First-principles data

Ba2Ni(OH)6 (space group P21/c) by r²SCAN+U → magnetic moment 0.00 μB/formula unit
V3Rh (space group Pm-3n) by r²SCAN → magnetic moment per formula unit 0.00 μB
CuNiO2 (space group C2/m) by r²SCAN+U → net moment 0.00 μB/formula unit
MnCo2Pd5 (space group Cmmm) by PBEsol (remark: another spin order may be lower) → magnetic moment 9.10 μB per formula unit
P2O3S2 (space group I213) by r²SCAN+rVV10 → magnetic moment 0.00 μB per formula unit
La4Cu3MoO12 (space group Im-3m) by r²SCAN → net magnetic moment 0.00 μB/formula unit
TiNbCrMnNi (space group Pm) by r²SCAN → total magnetic moment per formula unit 0.13 μB
Co3Ni (space group Pm-3m) by r²SCAN → magnetic moment 6.27 μB per formula unit
CaIrF6 (space group R-3) by r²SCAN (remark: the magnetic order is undecided) → magnetic moment per formula unit 1.00 μB
Th2Fe2Si2C (space group C2/m) by r²SCAN → net moment 0.00 μB/formula unit
Ca2CoV2O8 (space group Cmce) by r²SCAN → magnetic moment 0.00 μB/formula unit
Ta2Co2NiGe (space group Cmcm) by PBEsol → total magnetic moment 0.00 μB per formula unit
Na3LuBr6 (space group P21/c) by r²SCAN+rVV10 → total magnetic moment 0.00 μB/formula unit
Ba3Mn2O8 (space group R-3m) by HISS (remark: other calculations of this phase find no net moment) → magnetic moment 4.00 μB/formula unit
Sr2InF7 (space group P21/c) by r²SCAN → total magnetic moment 0.00 μB/formula unit
CuCrP2S6 (space group P21/c) by r²SCAN+rVV10 → magnetic moment 0.00 μB per formula unit
HfTi2N4 (space group Cmcm) by r²SCANh → net magnetic moment 0.00 μB per formula unit
rock-salt ThC (space group Fm-3m) by r²SCAN → total spin moment 0.00 μB per formula unit
LaMn3Fe4O12 (space group Im-3) by r²SCAN+U → magnetic moment 0.00 μB/formula unit
ZnPdF4 (space group I41md) by r²SCAN → magnetic moment 0.00 μB per formula unit
InSnTe (space group R-3m) by r²SCAN → net magnetic moment 0.00 μB per formula unit
Zr4CuAl (space group P4/mcc) by r²SCAN → total spin moment 0.55 μB/formula unit
Rb2LiAlF6 (space group P63mc) by r²SCAN → magnetic moment per formula unit 0.00 μB
Ag8V7ReF48 (space group R-3) by r²SCAN (remark: the magnetic order is undecided) → total spin moment 2.00 μB per formula unit